First-principles data

| compound | symmetry | case | method | mean G₀W₀ electron effective mass [m_e] |
|---|---|---|---|---|
| tetragonal ZrOSe | P4/nmm | start: r²SCAN, carriers: electrons | G₀W₀@r2SCAN, with spin-orbit coupling where it matters, averaged at 300 K, over all directions | 0.46 |